Calculated properties

Crystal & Symmetry & Method & Result \\
\hline
Mg$_3$AlSb$_3$ & Pnma, #62 & r2SCAN & volume of the unit cell 699.2 Å³; number of formula units Z 4; volume per atom 24.97 Å³ \\
bcc V & - & r2SCAN & volume of the unit cell (2 atoms) 26.61 Å³; volume per atom 13.31 Å³ \\